Formula & Symmetry & Case & Theory & Remark & Result \\
\hline
CdMgTe$_2$ & Pmc2$_1$ & Al$_\text{Mg}$ & r2SCAN+rVV10 with HSE06 band edges & further charges may be stable & (1+/1-) charge transition level above the VBM 2.33 eV; (1+/1-) charge transition level below the CBM 0.09 eV \\
PtRh5Se8 & F-43m & - & r2SCAN & - & C$_{abs}$/V of a small sphere in water (400–700 nm) 16 μm²/μm³; C$_{abs}$/V of a small sphere in water (700–1350 nm) 7.2 μm²/μm³ \\
Y8CoIn3 & P63mc & - & r2SCAN & - & rigidity modulus 32.0 GPa; modulus of elasticity 80.2 GPa; Poisson's ratio (μ) 0.25; density 5.60 g/cc; bulk modulus 53.7 GPa; elastic anisotropy (universal index) 0.30 \\
CuNi$_6$O$_{12}$ & P$\bar{1}$ & - & r2SCAN & - & formation enthalpy -0.90 eV/atom \\
Rb4UNp3S8 & R-3m & - & r2SCAN+rVV10 & - & neptunium 5f occupation number per atom 4.2; E$_F$-referenced center of mass of the occupied Np 5f partial DOS -1.23 eV; sulfur 3p occupation number per atom 4.8; E$_F$-referenced center of mass of the occupied S 3p partial DOS -3.86 eV \\
Ba$_2$Ca$_2$P$_2$S & I4/mmm & - & HSE06 + SOC & - & relaxation-time-normalized electrical conductivity of the undoped crystal parallel to the a axis at 600 K 0.00015 ×10¹⁸ per Ω m s; relaxation-time-normalized electrical conductivity of the undoped crystal parallel to the a axis at 900 K 0.011 ×10¹⁸ per Ω m s; intrinsic electrical conductivity in the c direction divided by the relaxation time at 600 K 8.9e-05 ×10¹⁸ per Ω m s; intrinsic electrical conductivity in the c direction divided by the relaxation time at 900 K 0.0045 ×10¹⁸ per Ω m s \\
Y2ScRh3Ni3In3 & Imm2 & +1% biaxial strain in the (010) plane & r2SCAN & - & lowest Γ-point phonon frequency excluding acoustic modes (imaginary reported as negative) 53.36 cm⁻¹ \\
O$_{12}$PtTl$_2$U$_3$ & R$\bar{3}$m & - & r2SCAN & - & electron density-of-states effective mass 10 m_0; conduction band effective density of states N$_c$ at room temperature 8.2e+20 cm^-3; gap to the next-higher conduction band 0.01 eV; valence-band hole effective mass 1.6 m_0; effective hole mass for density of states calculations 1.7 m_0; effective density of states in the valence band at room temperature 5.4e+19 cm^-3 \\
N$_4$Ti$_3$Zr & Pm$\bar{3}$m & paired Ti-on-Zr and Zr-on-Ti antisites, charge: 0 & r2SCAN & - & energy required to interchange two atoms on nearby lattice sites -0.47 eV \\
C$_{10}$H$_{10}$N$_4$O$_3$ & C2 & - & r2SCAN+rVV10 & - & calculated E$_g$ (direct) 2.73 eV \\
CoO$_6$Sr$_3$Y & R$\bar{3}$c & - & r2SCAN+U & - & formation enthalpy -2.89 eV/atom \\
K$_2$NpPd$_3$S$_6$ & Fmmm & - & r2SCAN & - & formation enthalpy -1.13 eV/atom \\
alpha-hafnium tungstate & - & - & r2SCAN & - & energy spacing of the two uppermost valence bands 0.00 eV \\
In$_4$Sc$_3$Zr$_2$ & C2/m & - & r2SCAN & - & closest Sc–In contact distance 3.02 angstrom; closest Zr–In contact distance 3.07 angstrom \\
ReMnIr6 & P4/mmm & - & r2SCAN & - & size of the spin moment per manganese atom with spin-orbit interaction included 3.67 Bohr magnetons \\
Ca$_2$O$_5$SnZn & Cmc2$_1$ & - & r2SCAN & - & oxygen 2p occupation number per atom 5.2; DOS-weighted average of E − E$_{VBM}$ over occupied O 2p states -2.05 eV \\